Simulation summary

r²SCAN predicts that BiAlSbO6 (P-31c) has a mean Bader charge (Bi) of 2.31 e, a mean Bader charge (Al) of 2.59 e, a mean Bader charge (Sb) of 3.07 e and a mean Bader charge (O) of -1.33 e.